Calculated properties

Crystal	Symmetry	Theory	Electric field gradient V_zz at Cu [×10²¹ V/m²]	Cu quadrupolar asymmetry parameter η_Q	Cu NQCC (absolute value) [MHz]	Highest nuclear quadrupole resonance frequency of copper [MHz]
C12H10Cu2N4O8	P2_1/c, no. 14	r2SCAN+rVV10	-13.4	0.47	71.1	36.8